Task: estimate the DFT-PBEsol result for La3Y2Al3O12 (lanthanum yttrium aluminum oxide) (space group Ia-3d).
Answer: atomic volume 13.5 Å³/atom

Q: What does PBEsol+D3 give for BeMgCd2Se4 (beryllium magnesium cadmium selenide) (space group P-42m)?
A: The theoretical energy band gap is 1.38 eV.

Q: What does DFT-r2SCAN give for Ca5MnS6 (calcium manganese sulfide) (space group C2/m)?
A: The effective mass of holes at 12° to the a-axis is 5.0 m_0, the hole effective mass along b is 8.1 m_0 and the hole effective mass at 12° from the c* axis is 14 m_0.

Task: estimate the r2SCAN with HSE06 band edges result for NiSi on F-terminated diamond(001) (remark: this method failed its lab check).
Answer: Schottky barrier to the conduction band 1.54 eV and Schottky barrier to the valence band 3.76 eV

Task: estimate the DFT-r2SCAN result for AsGa7O28Si8 (space group P1).
Answer: bulk modulus 117 GPa

Task: estimate the DFT (LDA) result for Cr3S4 (space group R-3).
Answer: density of states within about 0.4 eV of the Fermi energy 0.697 states/eV per atom

Q: What does DFT-r2SCAN give for LiNbO2 (space group R3m)?
A: The largest linear electro-optic coefficient is 1.59 pm/V, the max. electro-optic FOM (n³r) is 53.5 pm/V and the largest electro-optic n³r normalised to the permittivity along the field is 2.99 pm/V.

Q: What does DFT-r2SCAN give for Y3Rh9Ga3Si2 (yttrium rhodium gallium silicide) (space group P-62m)?
A: The small-sphere absorption in water over the 400–700 nm range is 16 μm²/μm³ and the small-sphere absorption in water over the 700–1350 nm range is 5.2 μm²/μm³.

Task: estimate the DFT-r2SCAN result for In17.4Sn11Ga9.5O62.2 glass (remark: a learned potential made the glass).
Answer: static relative permittivity ε_r 13.999

Task: estimate the DFT-PBEsol result for In3S4 (indium sulfide) (space group Cmmm) (uniaxial strain ε = -1% along [010]) (remark: doubtful).
Answer: energy relative to the unstrained structure 0.702 meV atom⁻¹

Q: What does r2SCAN with HSE06 band edges give for a Si_{B} center in tetragonal BH4Na (space group P4_2/nmc) (Δμ from equilibrium with the host's decomposition products)?
A: The defect formation energy at mid-gap is 1.69 eV.

Q: What does DFT-HSE06 give for diffusion of the Si_{Sn}-V_{Sn} complex in rutile O2Sn (space group P4_2/mnm) (q = -4)?
A: The E_mig along [0 0 1] is 2.16 eV and the highest transition state energy for dopant hopping is 2.00 eV.

Task: estimate the r2SCAN+U result for InUBr5 (indium uranium bromide) (space group C2/c).
Answer: formation energy relative to the convex hull 102 meV atom⁻¹ and calculated density 4.50 g/cm^3

Q: What does evGW0@r2SCAN give for BrI2 (space group C2) (uniaxial strain ε = -0.5% along [100]) (remark: doubtful: the step to a band edge, which was taken from another method's bands, may not hold here)?
A: The theoretical minimum direct energy gap is 3.064 eV.

Q: What does r2SCAN with the coupling to phonons give for In3Se4 (space group R-3m)?
A: The electronic heat capacity coefficient calculated with r2SCAN, after any correction for spin-orbit interaction is 3.93 mJ/(mol K²).

Task: estimate the r2SCAN+rVV10 result for Sn-119 Mossbauer data on AgSbSnTe3 (space group P2_1/m).
Answer: δ(Sn) relative to CaSnO3 or SnO2 3.53 mm/s, QS(Sn) -0.53 mm/s, principal EFG component V_zz at the Sn site 6.31 ×10²¹ V/m² and η of the EFG at Sn 0.23

Q: What does r2SCAN+rVV10 give for IMg2Sb (space group I-42d)?
A: The theoretical energy band gap is 2.09 eV.

Q: What does r2SCAN+rVV10 with HSE06 band edges give for Si on Cu's site in stannite Cu2CdSiTe4 (space group I-42m)?
A: The charge-state transition level (+3/+1) referenced to the VBM is 0.05 eV, the charge-state transition level (+3/+1) under the CBM is 1.24 eV, the charge-state transition level (+1/0) referenced to the VBM is 1.04 eV, the charge-state transition level (+1/0) under the CBM is 0.25 eV, the charge-state transition level (0/-1) referenced to the VBM is 1.29 eV and the charge-state transition level (0/-1) under the CBM is 0.01 eV.

Task: estimate the DFT-r2SCAN result for L12 VNi3 (space group Pm-3m).
Answer: min. optical phonon freq. at Γ (imag. as negative) 206.0 cm^-1

Task: estimate the HSE06+D3 result for BaIn2Se6Si (space group I422).
Answer: atomic volume 29.2 Å³/atom

Q: What does r2SCAN+rVV10 shifted to the HSE06 gap give for RbCdIrCl6 (rubidium cadmium iridium chloride) (space group P312)?
A: The optical absorption edge at 1 μm⁻¹ (direct transitions only) is 3.93 eV, the theoretical absorption edge offset above E_g is 0.08 eV, the optical absorption edge at 10 μm⁻¹ (direct transitions only) is 5.50 eV, the direct optical absorption coefficient α at λ = 589 nm is 0.00 per μm and the η_max of an ideal 0.5 μm thick solar cell (direct transitions only) is 0.1 %.

Task: estimate the MACE-MPA-0 (machine-learned potential) result for UNi2As2 (uranium nickel arsenide) (space group P4/nmm).
Answer: atomic volume 16.2 Å³/atom

Task: estimate the r2SCAN+U result for FeO7Si2Sr2 (space group P-42_1m).
Answer: ΔE for O2 release 6.00 eV per molecule and mass of O2 liberated in step 1 per unit mass of starting material 4.0 %

Task: estimate the DFT-HSE06 result for Br3ClCuFe (space group P1).
Answer: theoretical lowest direct bandgap 2.11 eV

Task: estimate the DFT-PBEsol result for ordered Cd0.2Zn0.8Se0.8Te0.2 (space group Imm2).
Answer: CBM effective mass 0.08 m_0

Task: estimate the DFT-r2SCAN result for V2MnGa intermetallic (space group Immm) (remark: metallic, and in good metals electrons carry most of the heat).
Answer: Pugh's ratio B/G 1.48, longitudinal speed of sound 5.33 km s⁻¹, transverse wave speed c_T 3.17 km s⁻¹, average speed of sound 3.51 km s⁻¹, characteristic Debye temperature Θ 436 K and minimum lattice thermal conductivity 1.1 W/(m·K)

Task: estimate the PBEsol on HSE06 bands result for conduction-band electrons in β-GaS.
Answer: highest phonon energy ħω_max 45 meV

Q: What does DFT-r2SCAN give for Ac2CuSbSe3Te2 (space group Pnma)?
A: The bulk modulus is 47 GPa.

Task: estimate the DFT-r2SCAN result for RbCoVSe3 (rubidium cobalt vanadium selenide) (space group P2_1/m).
Answer: valence-band separation E_v1 − E_v2 within the VBM spin channel 0.16 eV

Q: What does DFT-r2SCAN give for Pd6In2H (palladium indium hydride) (space group Fm-3m)?
A: The formation enthalpy is -0.48 eV atom⁻¹.

Q: What does r2SCAN+D3(BJ) give for an Ag_{Pt} center in PtPdSn4 intermetallic (space group P4/mmm) (1 in every 4 substituted) (remark: doubtful: it includes the strain energy of another functional's geometry)?
A: The energy of substitution is 1.82 eV.

Q: What does DFT-HSE06 give for BCTi2 (space group Amm2)?
A: The atomic volume is 9.7 Å³/atom.